Simulation summary

Q: What does r²SCAN+rVV10 give for UAgNaSe3 (Cmcm, #63)?
A: The magnetic moment is 0.00 μB per formula unit.

Task: estimate the r2SCAN meta-GGA result for Sn4CrTi2 (P-1, #2).
Answer: magnetic moment 0.06 μB per formula unit

Task: estimate the r²SCAN+rVV10 result for Cu2PdSb2 (P21/c, #14).
Answer: magnetic moment 0.00 μB per formula unit

Task: estimate the r2SCAN meta-GGA result for ZrSc3Si8 (Pmm2, #25).
Answer: magnetic moment 0.00 μB per formula unit

Task: estimate the r²SCAN+rVV10 result for CdAg4Cl8 (R-3, #148).
Answer: magnetic moment 2.00 μB per formula unit

Task: estimate the DFT-LDA result for In3Al3Co4Mn2 (I4/mmm, #139) (remark: another spin order may be lower).
Answer: magnetic moment 5.09 μB per formula unit

Task: estimate the r2SCAN meta-GGA result for TaSc4N5 (C2/m, #12).
Answer: magnetic moment 0.00 μB per formula unit

Q: What does r²SCAN+rVV10 give for Co4Cs7Se8 (C2/c, #15)?
A: The magnetic moment is 0.00 μB per formula unit.

Q: What does r2SCAN meta-GGA give for Cd3Ce (Fm-3m, #225)?
A: The magnetic moment is 0.00 μB per formula unit.

Q: What does HSE06+D3 give for Sn4Cu3Te2I7 (P3m1, #156)?
A: The magnetic moment is 0.00 μB per formula unit.

Q: What does HSE06 hybrid DFT give for CuBeGaSe3 (Cm)?
A: The magnetic moment is 0.00 μB per formula unit.

Task: estimate the r²SCAN+rVV10 result for SnPbGe2Te4 (R3m, #160).
Answer: magnetic moment 0.00 μB per formula unit